First-principles data

formula & symmetry & system & theory & change in total magnetization of the cell upon insertion of one N atom [μ_B] \\
\hline
Ti5VC6 & C2/m & interstitial N & r²SCAN & 0.00 \\